Calculated properties

tetragonal La₂Co₂S₅ (space group P4̄m2) / r2SCAN+rVV10 / E_f -1.55 eV atom⁻¹
hexagonal HfRhBi (space group P6₃mc) / r2SCAN+rVV10 / E_f -0.39 eV atom⁻¹
monoclinic AlGaIn₆N₆As₂ (space group Cm) / vdW-DF-cx (remark: doubtful: it includes the strain energy of another functional's geometry) / E_f -0.20 eV atom⁻¹
monoclinic Pt₂Au₂IrO₅ (space group C2/m) / DFT (r2SCAN) / E_f -0.28 eV atom⁻¹
tetragonal Eu₃Bi₂S₄F₄ (space group I4/mmm), 2D form, layer number N = 1 / SevenNet-0 (machine-learned potential) (remark: doubtful: it includes the strain energy of another functional's geometry) / E_f -2.23 eV atom⁻¹
orthorhombic MgZn₂Ge₃ (space group Cmmm) / OFR2 / E_f 0.17 eV atom⁻¹
tetragonal Al₄SnSiS₂ (space group I4̄) / r2SCAN-L / E_f -0.39 eV atom⁻¹
Ir0.746Au0.254 (space group Fm-3m), random alloy / DFT (r2SCAN) / E_f 0.27 eV atom⁻¹
rhombohedral Th₃CmO₈ (space group R3̄m) / DFT (r2SCAN) / E_f -3.89 eV atom⁻¹
SrAg4Zn (space group P-6m2) / rMS-RPBEl / E_f -0.20 eV atom⁻¹
monoclinic Pd₃Sn₄ (space group C2/m) / DFT (r2SCAN) / E_f -0.42 eV atom⁻¹
trigonal Hf₂Zr₇InC₈Sb (space group P3m1) / DFT (r2SCAN) / E_f -0.94 eV atom⁻¹
cubic Cs₂BaZnF₆ (space group Fm3̄m) / DFT (r2SCAN) / E_f -3.20 eV atom⁻¹
orthorhombic Zr₂ZnAl (space group Pmmm) / hybrid DFT (HSE06) (remark: doubtful: it includes the strain energy of another functional's geometry) / E_f -0.37 eV atom⁻¹
Zr3TiS8 (space group R-3m) / DFT-LDA / E_f -1.62 eV atom⁻¹
tetragonal Rb₂Au(HF₂)F₄ (space group I4/mmm) / DFT (r2SCAN) / E_f -2.09 eV atom⁻¹
orthorhombic Ba₂YMnTe₅ (space group Cmc2₁) / r2SCAN+rVV10 / E_f -1.52 eV atom⁻¹
monoclinic Na₃Ag₂SbO₆ (space group C2/m) / DFT (r2SCAN) / E_f -1.25 eV atom⁻¹
monoclinic InAl₂GaAsSb₃ (space group Pm) / DFT-LDA (remark: doubtful: it includes the strain energy of another functional's geometry) / E_f -0.16 eV atom⁻¹
tetragonal FeAl₄Si (space group I4/mcm) / DFT (r2SCAN) / E_f -0.13 eV atom⁻¹
CoPtO3 (space group Cmmm) / r2SCAN-L (remark: doubtful: it includes the strain energy of another functional's geometry) / E_f -0.83 eV atom⁻¹
trigonal Nb₃W₂Mo₄ (space group P3̄m1) / DFT (r2SCAN) / E_f -0.11 eV atom⁻¹
orthorhombic Ba₂SnAsBi (space group Cmc2₁) / DFT (PBEsol) / E_f -0.78 eV atom⁻¹
monoclinic Rb₃Nb₂AsSe₁₁ (space group Cc) / optB86b-vdW / E_f -0.76 eV atom⁻¹